Y4AsSe3 in I4/mmm was studied in DFT (r2SCAN), where its L* equals 50, its colour parameter a* equals 45, its b* (CIELAB color) equals 12 and its chroma in the CIE L*a*b* colour space equals 47.
RaIrCl₆ in No. 15 was studied in r²SCAN+rVV10, where its magnetic moment per atom equals 0.00 Bohr magnetons per atom.
Hf₂CoIrNi₂Si₆ in No. 160 (1 + 1 superlattice) was studied in DFT (PBEsol), where its atomic volume equals 14.9 Å^3/atom.
MnNi₂Ga₃ in No. 164 was studied in DFT (r2SCAN), where its E_form equals -0.27 eV per atom.
CdMn₂I₆ in No. 12 was studied in r²SCAN+U+rVV10, where its formation energy relative to the convex hull equals 81 meV atom⁻¹, its theoretical density equals 4.65 g/cm³ and its SOC-corrected formation energy equals -0.705 eV per atom.
Within hybrid DFT (HSE06), the (100) Pd₂AuAg₂In₂ surface in No. 12 (13.7 Å film) is found to have a mean density of states in a window of roughly ±0.2 eV centred on E_F of 0.272 states/eV per atom.
Within DFT (r2SCAN), AgGeSbS₃ in No. 14 is found to have an atomic volume of 23.6 Å^3/atom.
Within r²SCAN with HSE06 band edges, the Cl_O defect in yttrium molybdate (Y₂Mo₃O₁₂) in No. 113 (site 8f at 0.04 0.81 0.1) is found to have a transition level ε(+1/0) measured from the VBM of 4.00 eV and a transition level ε(+1/0) measured down from the CBM of 1.02 eV.
Within r²SCAN+rVV10, La₄Pt₂I in No. 166 is found to have an E_form of -1.07 eV per atom.
Within DFT (r2SCAN), CsAgF₃ in No. 140 (at 300 K) is found to have a cubic anharmonic force as a percentage of the harmonic force at classical thermal displacements of 29, a percentage share of four-phonon interactions in the scattering of heat-conducting phonons of 13 and a percentage contribution of tunneling to thermal conductivity of 12.
Within DFT (PBEsol), EuAg₅ in No. 191 is found to have a minority-spin electron-phonon coupling constant λ of 0.23 and a minority-spin transport electron-phonon coupling constant of 0.24.
Within DFT (r2SCAN), Ca₂IrPt₃Ga₄ in No. 115 is found to have a nearest-neighbour bond length d(Pt–Ga) of 2.48 angstrom, a nearest-neighbour bond length d(Ir–Ga) of 2.49 angstrom and a nearest-neighbour bond length d(Ca–Ga) of 3.21 angstrom.
Mn₂SiC in No. 194 was studied in DFT (r2SCAN), where its shear elastic modulus equals 109 GPa and its Young's modulus E equals 274 GPa.
Pb2RuCl8 in C2/m was studied in r²SCAN+rVV10, where its theoretical smallest direct band-gap energy E_g,dir equals 0.68 eV and its theoretical E_g^SOC equals 0.58 eV.
ScW₄O₁₂ in No. 12 was studied in r²SCAN+U, where its partial DOS of Sc 3d states at E_F per eV and Sc atom equals 0.011, its partial DOS of W 5d states at E_F per eV and W atom equals 0.33 and its partial DOS of O 2p states at E_F per eV and O atom equals 0.026.
scandium dioxide (ScO₂) in No. 12 was studied in DFT (r2SCAN), where its E_form equals -3.14 eV per atom.
Within hybrid DFT (HSE06), the (011̄2) α-sodium hexafluoroarsenate surface (F-terminated, with 2 F beneath, from the bulk band edges) is found to have a CBM depth below vacuum of 3.40 eV.
PdTi₃S₆ in No. 148 was studied in DFT (r2SCAN), where its optical dielectric constant (real part, 633 nm) equals 5.5 and its imaginary relative permittivity (2nk) at 633 nm equals 13.
Na₃Mg₂F₇ in No. 139 was studied in DFT (r2SCAN), where its E_form equals -3.37 eV per atom.
Within r²SCAN+rVV10, Ni5SbTe2 in I4/mmm is found to have a n(Te 5s) per atom summed over filled states of 1.8, a Te 5s-band center vs. E_F (occupied states) of -12.01 eV, a n(Te 5p) per atom summed over filled states of 4.3 and a Te 5p-band center vs. E_F (occupied states) of -3.80 eV.
Within r²SCAN+rVV10, Hg4CdTe5 in P3m1 is found to have a shear elastic modulus of 13 GPa and a Young's modulus E of 35 GPa. Experiment gives Hg0.8Cd0.2Te (alloy, F-43m) a Young's modulus of 48.1 GPa (single crystal, (111) face, Bridgman-grown).
Within DFT (PBEsol), Co4GeSi in P4/mmm is found to have an atomic volume of 12.3 Å^3/atom.
LaSnF₇ in No. 14 was studied in DFT (r2SCAN), where its formation energy relative to the convex hull equals 0.0 meV atom⁻¹, its E_coh per atom equals 5.00 eV per atom, its theoretical density equals 4.39 g/cm³ and its SOC-corrected formation energy equals -3.515 eV per atom.
Rb₂KHoF₆ in No. 14 was studied in hybrid DFT (HSE06) (remark: 4f levels left out), where its theoretical band-gap energy equals 8.62 eV.